[DFT-PBEsol] MgZrIrGa (space group F-43m): mean electron mass = 1.45 m_e